| formula | space group | system | functional | remark | result | experiment |
|---|---|---|---|---|---|---|
| Y2Bi | No. 129 | - | r2SCAN | - | total magnon bandwidth W_mag 1050 meV | - |
| ScNb2O6 | No. 14 | - | r2SCAN | - | G-modulus 95 GPa; Young modulus 247 GPa | - |
| Nd2GeB2O8 | No. 60 | - | r2SCAN | - | hole effective mass along the b axis 4.0 m₀; hole effective mass along the c axis 9.3 m₀; m*h,a 23 m₀ | - |
| Ti3Ge | No. 223 | Sb_Ge defect, sublattice concentration 1/8 | v2-sregTM | - | N(E) within ~0.4 eV of EF 1.397 states/eV per atom | - |
| Na3Am2(BO3)3 | Amm2 | - | r2SCAN shifted to the HSE06 gap | - | zero-frequency electronic refractive index 1.72; optical dielectric constant 2.96; n at 589 nm 1.74; Δn(λ → ∞) 0.015; optical anisotropy Δn (589 nm) 0.023; Abbe number (νd) 44 | - |
| hcp samarium metal | No. 194 | - | r2SCAN | - | elastic tensor component C11 64.1 GPa; elastic tensor component C12 19.3 GPa; elastic tensor component C13 19.4 GPa; elastic tensor component C33 69.4 GPa; elastic tensor component C44 19.4 GPa | - |
| Zr4AlC2 | No. 63 | (021) face, outermost layer Al, subsurface Zr and, on the other side, outermost layer Zr, subsurface C | r2SCAN | - | average surface energy of the two slab faces 2.28 J/m^2; average isotropic surface stress (positive = tensile) 2.4 N/m | - |
| K2ZrTiO6 | Cm | -0.8% uniaxial strain along [100] | r2SCAN+rVV10 | doubtful | hole effective mass (harmonic mean over directions) 4.693 m₀ | - |
| YZn | No. 62 | - | r2SCAN | - | worst-axis resistivity scaling figure of merit ρ0 × λ 30.3 ×10⁻¹⁶ Ω m²; transport spin polarization Pt -6 % | - |
| paramontroseite vanadium(IV) oxide | No. 62 | - | r2SCAN | - | calculated density 4.35 g/cm³; ΔE vs. competing phases 68 meV atom⁻¹; cohesion energy 6.02 eV/atom; density of states at the Fermi level 0.41 per eV per atom | density 4 g/cm³ (paramontroseite, orthorhombic); VO2 (monoclinic, P21/c): cohesive energy 5.9241 eV per atom (0 K) |
| Sn4TeSe2S | No. 10 | - | r2SCAN+SOC | The undoped crystal's own electrons and holes change the coefficient by 10 μV/K or more up to 10¹⁹ per cm³ at 300 K, up to 10²⁰ at 600 K and up to 10²⁰ at 900 K, and the second set's often at heavier doping and lower temperature too. Those values, of which some even have their sign reversed, hang on the overlap, and on giving electrons and holes the same relaxation time. r2SCAN can close a real gap. HSE06 gives these bands no gap | σ3/τ (undoped, 300 K) 12 ×10¹⁸ per Ω m s; σ3/τ (undoped, 600 K) 14 ×10¹⁸ per Ω m s; σ3/τ (undoped, 900 K) 19 ×10¹⁸ per Ω m s | - |
| Ba2ZnAlF9 | Pnma | - | r2SCAN | - | energy separation between the two highest valence bands 0.00 eV | - |